Calculated properties

orthorhombic Bi2SnAu3 in Fmmm was studied in HISS, where its volume of the conventional unit cell equals 593.5 Å³ and its number of formula units Z equals 4. Within rVV10, orthorhombic ordered ScSBr0.5I0.5 in Pmm2 is found to have a volume of the conventional unit cell of 165.4 Å³, a number of atoms in the cell of 6 and a volume per atom of 27.57 Å³. Within BEEF-vdW, monoclinic Ta4C2Se2TeS in Cm is found to have a volume of the conventional unit cell of 372.6 Å³, a number of formula units Z of 2 and a volume per atom of 18.63 Å³. rhombohedral Ba3WO6 (tribarium tungstate) in R-3 was studied in r²SCAN, where its volume of the conventional unit cell (hexagonal axes) equals 1109 Å³ and its number of atoms in the cell equals 60. Within GGA-PBEsol, trigonal WSnBaO6 in P312 is found to have a volume of the conventional unit cell of 140.3 Å³ and a number of formula units Z of 1. Within r²SCAN+rVV10, hexagonal GaZnLa in P63mc is found to have a volume of the conventional unit cell (Z = 2) of 136.9 Å³. orthorhombic Y3Ge4 in Cmcm was studied in SG4, where its volume of the conventional unit cell (Z = 4) equals 598.1 Å³. Within SevenNet-l3i5 (machine-learned potential), NbCu in R-3m is found to have a volume of the conventional unit cell (hexagonal axes) of 95.09 Å³ and a number of atoms in the cell of 6. Within AM05, HfPdGe in F-43m is found to have a volume of the conventional unit cell (Z = 4) of 221.6 Å³. Within r²SCAN, PbCd3Se4 in Cm is found to have a volume of the conventional unit cell of 471.0 Å³ and a number of formula units Z of 2. cubic SnCo4Zr in F-43m was studied in r²SCAN, where its volume of the conventional unit cell (24 atoms) equals 334.1 Å³. Within MACE-MPA-0 (machine-learned potential), tetragonal CdMn5Te in P4/mmm is found to have a volume of the conventional unit cell of 117.3 Å³, a number of formula units Z of 1 and a volume per atom of 16.76 Å³.